1. W3TiC2Ge2 (P3m1): PET-MAD-S 1.6 (machine-learned potential) unit cell volume (8 atoms) 105.0 Å³, volume per atom 13.13 Å³
2. Mg3Ga4S9 (P-3m1): r2SCAN+rVV10 unit cell volume (16 atoms) 323.2 Å³